Computed values

Q: What does r²SCAN with HSE06 band edges give for a copper antisite on the vanadium site (Cu_V) in sulvanite Cu3VS4 (in the growth that favours it most)?
A: The charge-state -2 formation energy (EF at the VB maximum) is 4.43 eV and the charge-state -3 formation energy (EF at the VB maximum) is 7.00 eV.

Q: What does r2SCAN give for CrNiRh [Imm2]?
A: The per-atom electron population of the occupied Cr(3d) states is 5.0, the barycentre of the filled part of the Cr 3d band referenced to the Fermi energy is -2.25 eV, the per-atom electron population of the occupied Ni(3d) states is 8.8, the barycentre of the filled part of the Ni 3d band referenced to the Fermi energy is -1.86 eV, the per-atom electron population of the occupied Rh(4d) states is 8.3 and the barycentre of the filled part of the Rh 4d band referenced to the Fermi energy is -3.06 eV.

Q: What does r2SCAN give for RhVO4 [I4_1md]?
A: The atomic volume is 10.1 Å^3/atom.

Q: What does r2SCAN give for Mg2NiIrGe2 [Ibam]?
A: The orbital-resolved DOS at EF for Ni 3d (eV⁻¹ per Ni atom) is 0.65, the orbital-resolved DOS at EF for Ir 5d (eV⁻¹ per Ir atom) is 0.60, the orbital-resolved DOS at EF for Ge 4s (eV⁻¹ per Ge atom) is 0.047 and the orbital-resolved DOS at EF for Ge 4p (eV⁻¹ per Ge atom) is 0.52.

Task: estimate the r2SCAN result for SmCoGa4 [Cmcm].
Answer: orbital-resolved DOS at EF for Sm 5d (eV⁻¹ per Sm atom) 0.35, orbital-resolved DOS at EF for Co 3d (eV⁻¹ per Co atom) 0.63, orbital-resolved DOS at EF for Ga 4s (eV⁻¹ per Ga atom) 0.043 and orbital-resolved DOS at EF for Ga 4p (eV⁻¹ per Ga atom) 0.18

Task: estimate the r²SCAN+U result for Ca4Mg3FeSi8O24 [P1].
Answer: hull distance 0.0 meV per atom and ρ_calc 3.37 g cm⁻³

Q: What does r2SCAN give for MgGeTeO6 [P-31c] (at 600 K)?
A: The phonon frequency at 50% of cumulative κ_lat (grain size 100 nm) is 113 1/cm and the phonon frequency at 90% of cumulative κ_lat (grain size 100 nm) is 302 1/cm.

Q: What does r2SCAN give for Li3NbO4 [I4/mmm] (at 1.5 GPa)?
A: The wavenumber of the lowest-lying optical phonon at the Brillouin zone centre (negative if imaginary) is -122.3 1/cm, the mean electronic dielectric constant ε∞ is 4.529 and the direction-averaged n(0) is 2.128.